{"formula": "Pr2CoC4", "sg": "Ibam", "xc": "PBE", "unit cell volume (28 atoms) [Å³]": 411.0}